Computed values

1. Ag2HgSiSe3S [No. 31]: an optimally tuned hybrid (PBE-based) tuned fraction of short-range exact exchange 29.5 %, spread Ω of the Wannier function used in the optimal tuning 2.71 Å²